DFT results

YGaInN₃ (space group P3m1) by PBE+rVV10L → volume of the unit cell 74.40 Å³, number of atoms in the cell 6, volume per atom 12.40 Å³
AgCuV2O6 (space group C2/c) by r2SCAN → volume of the unit cell (40 atoms) 545.6 Å³, volume per atom 13.64 Å³
Ta₂TiN₃ (space group P6̄2c) by PBEsol → volume of the unit cell (12 atoms) 130.2 Å³
Pd₆MnNiS₈ (space group P2/m) by PBEsol → volume of the unit cell 265.6 Å³, number of formula units Z 1
CoPdCu4Zn6 (space group I4/mmm) by PBEsol → volume of the unit cell 297.5 Å³, number of formula units Z 2
HfCuSi₂ (space group P4/nmm) by r2SCAN → volume of the unit cell (8 atoms) 120.4 Å³
hexagonal lithium iodide by LDA → volume of the unit cell 119.6 Å³, number of atoms in the cell 4, volume per atom 29.91 Å³
HfVWC₂ (space group R3m) by PBEsol → volume of the unit cell (hexagonal axes) 177.1 Å³, number of atoms in the cell 15, volume per atom 11.81 Å³
Cu₂SiSTe₂ (space group I4mm) by PBEsol → volume of the unit cell 242.8 Å³, number of atoms in the cell 12, volume per atom 20.24 Å³
ScIn₂CrO₆ (space group R3) by AM05 → volume of the unit cell (hexagonal axes) 348.6 Å³, number of atoms in the cell 30
Ni2GeO4 (space group Fd-3m) by r2SCAN → volume of the unit cell 556.7 Å³, number of atoms in the cell 56, volume per atom 9.942 Å³
Na₂NbSe₃ (space group P1̄) by r2SCAN → volume of the unit cell (Z = 2) 271.8 Å³
ordered Hf₀.₅Zr₀.₅Br₄ (space group P2) by PET-OMAD-S+D3(BJ) (machine-learned potential) → volume of the unit cell (10 atoms) 294.2 Å³, volume per atom 29.42 Å³
InGaS₂ (space group C2/c) by HSE06 → volume of the unit cell 411.5 Å³, number of formula units Z 4
AgAlTe2 (space group I-42d) by PBEsol → volume of the unit cell (16 atoms) 478.6 Å³
NaY₁₁C₆ (space group R3̄m) by r2SCAN → volume of the unit cell (hexagonal axes, 54 atoms) 1264 Å³